Simulation summary

trigonal silver(I) selenite (#147)
functional: r2SCAN+rVV10
formation energy: -0.54 eV/atom
measured: Ag2SeO3 (P21/c): formation enthalpy = -365.44 kJ/mol